BaSrHf2O6 (No. 225) by PBE → unit cell volume 586.7 Å³, number of formula units Z 4
CoAu3Ni3 (No. 44) by PBEsol → unit cell volume (14 atoms) 186.9 Å³
Y4P4Te3Se (No. 8) by PBEsol → unit cell volume (24 atoms) 539.3 Å³
VWCu2 (No. 11) by r²SCAN → unit cell volume 1048 Å³, number of formula units Z 20
ordered Si0.5Sn0.5 (No. 186) by GFN1-xTB (tight binding) → unit cell volume (12 atoms) 330.5 Å³
alpha-Ti (P63/mmc) by r²SCAN → unit cell volume 34.61 Å³, number of atoms in the cell 2, volume per atom 17.30 Å³
Sr2Rh3Al (R-3m) by r²SCAN → unit cell volume (hexagonal axes, Z = 3) 346.1 Å³, volume per atom 19.23 Å³
ordered Sn0.125Ge0.625Si0.25 (No. 25) by HSE06 → unit cell volume (8 atoms) 188.0 Å³, volume per atom 23.50 Å³